rhombohedral Ca$_{4}$N$_{2}$HBr (space group R$\bar{3}$m, No. 166) was studied in r2SCAN meta-GGA, where its C11 equals 136 GPa, its C12 equals 36.9 GPa, its C13 equals 23.8 GPa, its C33 equals 90.0 GPa, its C44 equals 32.3 GPa and its C14 equals 1.4 GPa.
rhombohedral ordered Bi$_{2}$Te$_{1.5}$Se$_{1.5}$ (space group R3m, No. 160) (T = 300 K) was studied in r2SCAN+rVV10, where its 100 × F$_{cubic}$/F$_{harmonic}$ at classical thermal displacements equals 20, its 100 × τ$_{4ph}$⁻¹/τ$_{total}$⁻¹ for heat-carrying modes equals 7 and its tunnelling contribution as a percentage of thermal conductivity equals 10.